Compound  Symmetry  Method  Result
orthorhombic CaPt<sub>5</sub>Ga<sub>2</sub>  Immm  r²SCAN  absorptive part of the interband relative permittivity at 0.5 eV 39; absorptive part of the interband relative permittivity at 0.75 eV 32; absorptive part of the interband relative permittivity at 1 eV 30; absorptive part of the interband relative permittivity at 1.25 eV 24; absorptive part of the interband relative permittivity at 1.5 eV 24; absorptive part of the interband relative permittivity at 2 eV 25
orthorhombic Sc<sub>5</sub>Si<sub>2</sub>Bi<sub>2</sub>  Cmce  r²SCAN  absorptive part of the interband relative permittivity at 3 eV 12; absorptive part of the interband relative permittivity at 5 eV 11
hexagonal Zr<sub>4</sub>SiC<sub>2</sub>Sb  P-6m2  r²SCAN  absorptive part of the interband relative permittivity at 0.5 eV 59; absorptive part of the interband relative permittivity at 0.75 eV 34; absorptive part of the interband relative permittivity at 1 eV 26; absorptive part of the interband relative permittivity at 1.25 eV 23; absorptive part of the interband relative permittivity at 1.5 eV 22; absorptive part of the interband relative permittivity at 2 eV 16
rhombohedral CdIn<sub>4</sub>Sb<sub>4</sub>S  R3m  r2SCAN+rVV10  absorptive part of the interband relative permittivity at 0.5 eV 1.9; absorptive part of the interband relative permittivity at 0.75 eV 1.7; absorptive part of the interband relative permittivity at 1 eV 2.1; absorptive part of the interband relative permittivity at 1.25 eV 2.6; absorptive part of the interband relative permittivity at 1.5 eV 3.9; absorptive part of the interband relative permittivity at 2 eV 11
TiNb3Ga2N2  P3m1  r²SCAN  absorptive part of the interband relative permittivity at 3 eV 16; absorptive part of the interband relative permittivity at 5 eV 9.9
tetragonal V<sub>4</sub>Cr<sub>3</sub>Pt  P4/mmm  r²SCAN  absorptive part of the interband relative permittivity at 3 eV 28; absorptive part of the interband relative permittivity at 5 eV 8.9
Ca2PtGeSi2  Fmmm  r²SCAN  absorptive part of the interband relative permittivity at 3 eV 12; absorptive part of the interband relative permittivity at 5 eV 5.8
hexagonal SrIr<sub>3</sub>Si<sub>2</sub>  P6/mmm  r²SCAN  absorptive part of the interband relative permittivity at 3 eV 7.3; absorptive part of the interband relative permittivity at 5 eV 4.9
tetragonal Ba<sub>2</sub>Mg<sub>4</sub>In<sub>3</sub>Ga  P-4m2  r²SCAN  absorptive part of the interband relative permittivity at 0.5 eV 53; absorptive part of the interband relative permittivity at 0.75 eV 40; absorptive part of the interband relative permittivity at 1 eV 24; absorptive part of the interband relative permittivity at 1.25 eV 12; absorptive part of the interband relative permittivity at 1.5 eV 9.0; absorptive part of the interband relative permittivity at 2 eV 13
orthorhombic Pt<sub>2</sub>TiAl  Pmmn  r²SCAN  absorptive part of the interband relative permittivity at 3 eV 17; absorptive part of the interband relative permittivity at 5 eV 11
orthorhombic LiTi<sub>3</sub>N<sub>4</sub>  Cmmm  r²SCAN  absorptive part of the interband relative permittivity at 3 eV 8.4; absorptive part of the interband relative permittivity at 5 eV 8.8
tetragonal SrAuGa<sub>3</sub>  I4mm  r²SCAN  absorptive part of the interband relative permittivity at 3 eV 13; absorptive part of the interband relative permittivity at 5 eV 5.2
tetragonal MgPt<sub>4</sub>  I4/m  r²SCAN  absorptive part of the interband relative permittivity at 0.5 eV 76; absorptive part of the interband relative permittivity at 0.75 eV 57; absorptive part of the interband relative permittivity at 1 eV 42; absorptive part of the interband relative permittivity at 1.25 eV 42; absorptive part of the interband relative permittivity at 1.5 eV 43; absorptive part of the interband relative permittivity at 2 eV 34
TaNiGe  Pnma  r²SCAN  absorptive part of the interband relative permittivity at 3 eV 16; absorptive part of the interband relative permittivity at 5 eV 11
La8RhAl2  Immm  r²SCAN  absorptive part of the interband relative permittivity at 3 eV 12; absorptive part of the interband relative permittivity at 5 eV 6.2
tetragonal MnFeAl<sub>2</sub>  P4/mmm  r²SCAN  absorptive part of the interband relative permittivity at 0.5 eV 55; absorptive part of the interband relative permittivity at 0.75 eV 32; absorptive part of the interband relative permittivity at 1 eV 32; absorptive part of the interband relative permittivity at 1.25 eV 31; absorptive part of the interband relative permittivity at 1.5 eV 28; absorptive part of the interband relative permittivity at 2 eV 19
monoclinic TiRhPt<sub>3</sub>  C2/m  r²SCAN  absorptive part of the interband relative permittivity at 3 eV 24; absorptive part of the interband relative permittivity at 5 eV 7.1
hexagonal SrYNi<sub>2</sub>P<sub>2</sub>  P6<sub>3</sub>/mmc  r²SCAN  absorptive part of the interband relative permittivity at 3 eV 4.4; absorptive part of the interband relative permittivity at 5 eV 7.1
tetragonal Ta<sub>2</sub>RhPd  I4/mmm  r²SCAN  absorptive part of the interband relative permittivity at 0.5 eV 31; absorptive part of the interband relative permittivity at 0.75 eV 25; absorptive part of the interband relative permittivity at 1 eV 26; absorptive part of the interband relative permittivity at 1.25 eV 30; absorptive part of the interband relative permittivity at 1.5 eV 34; absorptive part of the interband relative permittivity at 2 eV 28
La2Pd3Zn2  Cmcm  r²SCAN  absorptive part of the interband relative permittivity at 0.5 eV 74; absorptive part of the interband relative permittivity at 0.75 eV 54; absorptive part of the interband relative permittivity at 1 eV 44; absorptive part of the interband relative permittivity at 1.25 eV 30; absorptive part of the interband relative permittivity at 1.5 eV 22; absorptive part of the interband relative permittivity at 2 eV 14
tetragonal YNi<sub>4</sub>Zn<sub>2</sub>  I4/mmm  r²SCAN  absorptive part of the interband relative permittivity at 3 eV 11; absorptive part of the interband relative permittivity at 5 eV 5.2
tetragonal Pd<sub>8</sub>In<sub>2</sub>As  P4/mmm  r²SCAN  absorptive part of the interband relative permittivity at 0.5 eV 32; absorptive part of the interband relative permittivity at 0.75 eV 34; absorptive part of the interband relative permittivity at 1 eV 50; absorptive part of the interband relative permittivity at 1.25 eV 54; absorptive part of the interband relative permittivity at 1.5 eV 37; absorptive part of the interband relative permittivity at 2 eV 23
tetragonal SrCuAgSi<sub>2</sub>  I-4m2  r²SCAN  absorptive part of the interband relative permittivity at 0.5 eV 18; absorptive part of the interband relative permittivity at 0.75 eV 20; absorptive part of the interband relative permittivity at 1 eV 14; absorptive part of the interband relative permittivity at 1.25 eV 11; absorptive part of the interband relative permittivity at 1.5 eV 9.6; absorptive part of the interband relative permittivity at 2 eV 7.6
Ag6AuZn  Amm2  r²SCAN  absorptive part of the interband relative permittivity at 0.5 eV 75; absorptive part of the interband relative permittivity at 0.75 eV 26; absorptive part of the interband relative permittivity at 1 eV 18; absorptive part of the interband relative permittivity at 1.25 eV 24; absorptive part of the interband relative permittivity at 1.5 eV 12; absorptive part of the interband relative permittivity at 2 eV 4.6